Simulation summary

PET-MAD-S 1.6 (machine-learned potential) gives InGaAlP3 (P3m1, #156) a conventional cell volume of 265.5 Å³ and a number of atoms in the cell of 12. r2SCAN+rVV10 predicts that tetragonal scheelite BVO has a volume of the conventional unit cell of 301.7 Å³ and a number of formula units Z of 4. AM05 predicts that pyrite-type palladium diselenide has a conventional cell volume of 233.3 Å³ and a number of atoms in the cell of 12. DFT-LDA predicts that Sc2Sb2SeTe5 (Cm, #8) has a unit cell volume of 536.3 Å³ and a number of formula units Z of 2. r2SCAN meta-GGA gives Ga2GeSe (I-42d, #122) a conventional cell volume (16 atoms) of 380.1 Å³. r2SCAN meta-GGA gives TiTaFePt (F-43m, #216) a unit cell volume of 245.3 Å³, a number of formula units Z of 4 and a volume per atom of 15.33 Å³. r2SCAN meta-GGA predicts that anti-NiAs-type niobium nitride has a conventional cell volume of 43.63 Å³ and a number of atoms in the cell of 4. DFT (PBEsol) predicts that La4RuNi3 (Pmm2, #25) has a unit cell volume of 173.8 Å³ and a number of formula units Z of 1. r2SCAN meta-GGA gives NbRh2Al3 (P4/mmm, #123) a unit-cell volume of 86.06 Å³ and a number of atoms in the cell of 6. r2SCAN meta-GGA predicts that Sc6Fe2Bi (Immm, #71) has a volume of the conventional unit cell (Z = 4) of 771.1 Å³. DFT (PBE) gives Ga3PAsSb (P3m1) a unit cell volume of 151.1 Å³ and a number of atoms in the cell of 6. r2SCAN+SOC gives BaSr3ZnCd (Amm2, #38) a unit cell volume of 486.9 Å³ and a number of atoms in the cell of 12. GFN1-xTB (tight binding) predicts that SnSi4CGe4 (R3m, #160) has a unit cell volume (hexagonal axes) of 640.0 Å³ and a number of formula units Z of 3. PET-OMat-S (machine-learned potential) predicts that LaEuTi2O6 (P4/mmm, #123) has a cell volume V (Z = 1) of 123.2 Å³ and a volume per atom of 12.32 Å³. r2SCAN meta-GGA predicts that Ag3As2O7 (Pnma, #62) has a unit cell volume of 691.7 Å³ and a number of atoms in the cell of 48. PET-OMat-S (machine-learned potential) predicts that TaW2O8 (Amm2) has a unit cell volume (22 atoms) of 268.5 Å³. r2SCAN+rVV10 predicts that NbO(AsO4) (P4/n, #85) has a conventional cell volume of 171.9 Å³ and a number of atoms in the cell of 14. revTPSS gives ZrTe3 (zirconium tritelluride) (P4/mmm, #123) a unit cell volume of 112.5 Å³ and a number of formula units Z of 1. DFT (PBEsol) gives CoPd3Fe2 (Amm2, #38) a unit cell volume (Z = 2) of 156.9 Å³. HSE06 hybrid DFT gives PbSnS3 (Cmcm) a volume of the unit cell (20 atoms) of 473.9 Å³. DFT (PBEsol) predicts that Sc6AlN7 (R-3m) has a unit cell volume (hexagonal axes) of 451.0 Å³ and a number of atoms in the cell of 42. DFT (PBE) gives Co2Ag (P-3m1, #164) a volume of the conventional unit cell of 39.97 Å³ and a number of atoms in the cell of 3. DFT (PBEsol) gives Al3P2Sb (P3m1, #156) a volume of the unit cell (6 atoms) of 138.9 Å³. PET-MAD-S 1.6 (machine-learned potential) predicts that AuCd4 (Ccce, #68) has a conventional cell volume (Z = 4) of 452.1 Å³. PET-OMat-S (machine-learned potential) predicts that SnSi3Ge4 (Pmm2, #25) has a unit cell volume of 189.4 Å³ and a number of formula units Z of 1. GFN1-xTB (tight binding) gives Ga7AlN2P6 (R3m) a unit cell volume (hexagonal axes) of 965.5 Å³ and a number of atoms in the cell of 48. DFT-LDA gives Ni9ZnBi2 (P4/mmm, #123) a conventional cell volume of 146.7 Å³ and a number of formula units Z of 1. PBE+U predicts that Sr3B2V3O12 (P-62m, #189) has a unit cell volume of 246.2 Å³ and a number of atoms in the cell of 20. r2SCAN meta-GGA gives VCo2Pt2 (R-3m, #166) a cell volume (hexagonal axes) of 198.9 Å³ and a number of formula units Z of 3. DFT (PBEsol) predicts that MgZn7O8 (C2/m, #12) has a unit-cell volume of 310.7 Å³ and a number of formula units Z of 2. DFT (PBEsol) predicts that La2NiHfO6 (P4/mmm, #123) has a unit-cell volume of 125.9 Å³, a number of atoms in the cell of 10 and a volume per atom of 12.59 Å³. DFT-LDA predicts that AgCuZnSiSe4 (I-4, #82) has a volume of the unit cell of 346.4 Å³, a number of formula units Z of 2 and a volume per atom of 21.65 Å³.